Within r2SCAN meta-GGA, AcRhSbO6 in P-31c is found to have a sizes of spin moments (with spin-orbit coupling, Rh) of 0.50 μB and a net spin moment (with spin-orbit coupling) of 0.98 μB per formula unit.
Within r2SCAN+U, NbPuBa₂O₆ in #12 is found to have a sizes of spin moments (with spin-orbit coupling, Pu) of 4.15 μB.
Within r2SCAN meta-GGA, Au₂Ni in #139 is found to have a sizes of spin moments (with spin-orbit coupling, Ni) of 0.72 μB.
NaAmBO3 in C2/m was studied in r2SCAN meta-GGA, where its sizes of spin moments (with spin-orbit coupling, Am) equals 6.12 μB and its net spin moment (with spin-orbit coupling) equals 6.86 μB per formula unit.
Zn₈ZrHf₃ in #156 was studied in r2SCAN meta-GGA, where its sizes of spin moments (with spin-orbit coupling, Hf) equals 0.62 μB, its sizes of spin moments (with spin-orbit coupling, Zr) equals 0.76 μB and its net spin moment (with spin-orbit coupling) equals 4.45 μB per formula unit.
TiHf₂Te₄ in #12 was studied in r2SCAN+rVV10, where its sizes of spin moments (with spin-orbit coupling, Ti) equals 1.20 μB.
AmRb₂P₄O₁₂ in #82 was studied in r2SCAN meta-GGA, where its sizes of spin moments (with spin-orbit coupling, Am) equals 6.19 μB and its net spin moment (with spin-orbit coupling) equals 6.87 μB per formula unit.
Pu₂NSCl₂ in #26 was studied in r2SCAN+rVV10, where its sizes of spin moments (with spin-orbit coupling, N) equals 0.25 μB and its net spin moment (with spin-orbit coupling) equals 8.68 μB per formula unit.
PuAgRbCl₅ in #15 was studied in r2SCAN+rVV10, where its sizes of spin moments (with spin-orbit coupling, Pu) equals 4.55 μB and its net spin moment (with spin-orbit coupling) equals 4.86 μB per formula unit.
PuRbS₄ in #125 was studied in r2SCAN meta-GGA, where its sizes of spin moments (with spin-orbit coupling, Pu) equals 4.57 μB and its net spin moment (with spin-orbit coupling) equals 4.84 μB per formula unit.
Within r2SCAN+U, WNb₂O₇F in #65 is found to have a sizes of spin moments (with spin-orbit coupling, W) of 0.20 μB.
Na3Cu2SbO6 in C2/m was studied in r2SCAN+U, where its sizes of spin moments (with spin-orbit coupling, Cu) equals 0.69 μB.
Ra₂AmB₂O₆ in #12 was studied in r2SCAN meta-GGA, where its sizes of spin moments (with spin-orbit coupling, Am) equals 5.97 μB and its net spin moment (with spin-orbit coupling) equals 6.84 μB per formula unit.
Li2Tl2PaSe4 in C2/m was studied in r2SCAN+rVV10, where its sizes of spin moments (with spin-orbit coupling, Pa) equals 0.87 μB.
Within r2SCAN+rVV10, Pu₂I₂Cl₃ in #12 is found to have a sizes of spin moments (with spin-orbit coupling, Pu) of 4.97 μB and a net spin moment (with spin-orbit coupling) of 10.72 μB per formula unit.
VSnTlF₆ in #1 was studied in r2SCAN+U, where its sizes of spin moments (with spin-orbit coupling, V) equals 1.48 μB and its net spin moment (with spin-orbit coupling) equals 2.00 μB per formula unit.